{"formula": "In3Rh2RuMg3", "sg": "P-62m, No. 189", "xc": "r²SCAN", "states at the Fermi level [per eV per atom]": 0.38}